Calculated properties

formula & symmetry & functional & states at the Fermi level [per eV per atom] \\
\hline
GaNiHf & P$\bar{6}$2m, hexagonal & r²SCAN & 0.25 \\
AuPt$_2$Ge$_4$ & R$\bar{3}$m, rhombohedral & r²SCAN & 0.32 \\